## bismuth orthoborate (P3<sub>2</sub>)
r²SCAN+rVV10 results
net moment: 0.00 μB per atom

## NaSi<sub>2</sub>BO<sub>6</sub> (I4<sub>1</sub>/a)
r2SCAN results
net moment: 0.00 μB per atom